First-principles data

Compound; Symmetry; Functional; Result
trigonal ordered In2.5Al0.5P2Bi; #156; SevenNet-l3i5 (machine-learned potential); unit-cell volume (12 atoms) 352.8 Å³
tetragonal B4CaMn; #123; r2SCAN; "unit-cell volume (Z = 1) 64.56 Å³; volume per atom 10.76 Å³"
tetragonal CaH6IrNa; #119; HSE06; "unit-cell volume 186.1 Å³; number of atoms in the cell 18"
hexagonal BaTiO3; P63/mmc; SevenNet-0+D3(BJ) (machine-learned potential); "unit-cell volume 400.0 Å³; number of atoms in the cell 30"
monoclinic As4NbP4Ta3; #8; PET-MAD-S 1.6 (machine-learned potential); "unit-cell volume 409.1 Å³; number of formula units Z 2; volume per atom 17.04 Å³"
hexagonal CuIn2O6Sn; #187; PBEsol; unit-cell volume (10 atoms) 125.2 Å³
tetragonal CaS3Sn2; #139; LDA; "unit-cell volume 271.7 Å³; number of atoms in the cell 12"
Co2CuS4; Fd-3m; r2SCAN; "unit-cell volume 837.3 Å³; number of atoms in the cell 56; volume per atom 14.95 Å³"